Computed values

Crystal  Space group  System  experimental value  Functional  Remark  Result
rhombohedral TlLi<sub>2</sub>AsI<sub>6</sub>  R-3, no. 148  uniaxial [0001] strain of +2%, laterally clamped  -  WC  -  calculated minimum direct energy gap 1.984 eV
rhombohedral Pb<sub>4</sub>SSe<sub>2</sub>Te  R3m, no. 160  +3% biaxial strain in (11-20), no Poisson relaxation  -  r2SCANh  -  calculated minimum direct energy gap 1.425 eV; energy relative to the unstrained structure 12.26 meV atom⁻¹; half-trace of the in-plane stress tensor (compression negative) 2.028 GPa
tetragonal CdSn<sub>4</sub>S<sub>4</sub>Te  I4/m, no. 87  lattice parameters set to Pb<sub>4</sub>CdS<sub>4</sub>Te values  -  DFT-LDA  doubtful: the gap is so narrow that the bands may be crossed or inverted  calculated minimum direct energy gap 0.783 eV
GaAl4As2Sb3  I-4m2  -0.5% biaxial strain in the (001) plane  -  DD-PBE0  -  calculated minimum direct energy gap 1.417 eV
Ba2LaNbO6  C2/m  -  -  HSE12  -  calculated minimum direct energy gap 5.175 eV
tetragonal RbCs<sub>3</sub>Te<sub>2</sub>  P-4m2, no. 115  biaxial ε<sub>∥</sub> = -1.5%, (001) plane  -  vdW-DF3-opt1  -  calculated minimum direct energy gap 1.736 eV
monoclinic AgSrO<sub>2</sub>  C2/m, no. 12  -  -  HSE06 hybrid DFT  -  calculated minimum direct energy gap 1.713 eV
trigonal ZnMg<sub>2</sub>CdS<sub>4</sub>  P3m1, no. 156  -  -  HSE03  -  calculated minimum direct energy gap 2.805 eV; directionally averaged hole effective mass (harmonic mean) 0.596 m_0
monoclinic Ag<sub>2</sub>PdNiO<sub>4</sub>  P2/m, no. 10  -  -  r2SCAN meta-GGA  doubtful: the gap is so narrow that the bands may be crossed or inverted  calculated minimum direct energy gap 0.562 eV
sphalerite-type CdSe  -  -  band gap 1.7 eV (zincblende, 300 K); CdSe (P63mc): hole mass 0.6 m_e  HSE06 hybrid DFT  -  calculated minimum direct energy gap 1.492 eV; directionally averaged hole effective mass (harmonic mean) 0.258 m_0
Rb₂TaNbO₆  Imm2, orthorhombic  keeping the K₂TaNbO₆ lattice  -  DFT (PBEsol)  -  calculated minimum direct energy gap 1.867 eV
monoclinic TlNa<sub>2</sub>KBrCl<sub>3</sub>  Pm, no. 6  biaxial ε<sub>∥</sub> = -1.5%, (001) plane  -  DFT-LDA  -  calculated minimum direct energy gap 3.473 eV